Simulation summary

Formula & Space group & Functional & Result \\
\hline
Cr-Mn compound CrMn & Pm-3m, #221 & DFT-r2SCAN & cell volume (Z = 1) 28.20 Å³ \\
Mn-Ni-Ga compound Mn2Ni3Ga & P-3m1, #164 & DFT-r2SCAN & cell volume (Z = 2) 144.0 Å³ \\
NaCl-type MgSe & - & r2SCANh & cell volume (Z = 4) 163.4 Å³; volume per atom 20.42 Å³ \\
strontium niobium oxide (Sr2NbO4) & I4/mmm, #139 & DFT-HSE06 & cell volume 203.0 Å³; number of formula units Z 2 \\
Hf5Al3N & P63/mcm & DFT-r2SCAN & cell volume 317.5 Å³; number of atoms in the cell 18; volume per atom 17.64 Å³ \\
radium lead oxide (Ra2PbO4) & I4/mmm, #139 & DFT-HSE06 & cell volume (Z = 2) 259.1 Å³; volume per atom 18.51 Å³ \\
gallium sulfide (GaS) & R-3m, #166 & r2SCAN+D3(BJ) & cell volume (hexagonal axes, Z = 6) 258.1 Å³ \\
Sm4O4Se3 & Amm2 & DFT-PBE & cell volume 429.4 Å³; number of atoms in the cell 22 \\